DFT results

When A15 Nb3Pb (Pm-3n) is calculated with DFT (PBEsol), the cell volume V (8 atoms) is 149.1 Å³.
When TiNbMo2N4 (P-3m1) is calculated with DFT (r2SCAN), the cell volume V is 161.5 Å³ and the number of atoms in the cell is 16.
When V2SiN (P4/mmm) is calculated with DFT (PBE) (remark: not the ground state), the cell volume V (4 atoms) is 47.47 Å³.
When Ca2Pt6SnB (No. 166) is calculated with DFT (r2SCAN), the cell volume V (hexagonal axes) is 558.3 Å³ and the number of atoms in the cell is 30.
When Cs2CdGe3S8 (No. 19) is calculated with DFT (PBEsol), the cell volume V is 1602 Å³ and the number of formula units Z is 4.
When Al3P2As (No. 164) is calculated with GFN1-xTB (tight binding), the cell volume V (Z = 1) is 102.0 Å³.
We ran DFT (PBEsol) on Pt2Pd3Ge2Sn3 (No. 156) and found that its cell volume V is 197.2 Å³, its number of formula units Z is 1 and its volume per atom is 19.72 Å³.
When La6Bi3SbAs2 (No. 12) is calculated with r2SCAN+rVV10, the cell volume V is 808.1 Å³ and the number of formula units Z is 2.
When Lu2Co3Al (No. 166) is calculated with DFT (r2SCAN), the cell volume V (hexagonal axes) is 283.0 Å³, the number of atoms in the cell is 18 and the volume per atom is 15.72 Å³.
When Pd2NiSn (No. 129) is calculated with DFT (PBEsol), the cell volume V is 117.0 Å³ and the number of formula units Z is 2.
When strontium tungstate (SrWO4) (No. 13) is calculated with DFT (PBEsol), the cell volume V (Z = 2) is 164.9 Å³ and the volume per atom is 13.75 Å³.
We ran BEEF-vdW on ScNi4Ga (No. 65) and found that its cell volume V (Z = 2) is 163.4 Å³.